Formula; Space group; Functional; Result; experiment
BaN2H14B2; Pnc2, no. 30; HSE06; "calculated direct band gap 6.96 eV; calculated Eg (with SOC) 6.95 eV"; -
CdS; P63mc, no. 186; HSE06; "calculated direct band gap 2.17 eV; calculated Eg (with SOC) 2.16 eV"; "CdS (sphalerite, F-43m): band gap 2.42 eV (298 K); CdS (β, zincblende, F-43m): band gap 2.5 eV"
ordered Ba0.5Ca0.5Se; P63/mmc, no. 194; r2SCAN+rVV10; calculated direct band gap 2.79 eV; -
GeWO4; P-421m; r2SCANh; "calculated direct band gap 1.04 eV; calculated Eg (with SOC) 0.99 eV; density 8.70 g/cm³"; -